Q: What does r2SCAN give for K2IrCuH6 (space group P-3m1, no. 164)?
A: The E_form is -0.35 eV/atom.

Task: estimate the r2SCAN result for Ti4Al2CO (space group P-3m1, no. 164).
Answer: E_form -1.18 eV/atom

Task: estimate the r2SCAN result for YMg5Pd (space group Cmcm, no. 63).
Answer: E_form -0.32 eV/atom

Task: estimate the r2SCAN result for La2Rh3CuSn4 (space group P-4m2).
Answer: E_form -0.72 eV/atom

Task: estimate the r²SCAN+rVV10 result for CuC10N2H8Cl4 (space group P-1).
Answer: E_form -0.15 eV/atom

Q: What does SCAN give for ScHfN2 (space group P4/mmm, no. 123) (remark: doubtful: it includes the strain energy of another functional's geometry)?
A: The E_form is -2.12 eV/atom.

Task: estimate the HSE06 result for NaAlSe2 (space group I-42d).
Answer: E_form -1.19 eV/atom

Task: estimate the rev-vdW-DF2 result for Hf2NbSe3Te3 (space group P3m1, no. 156).
Answer: E_form -0.91 eV/atom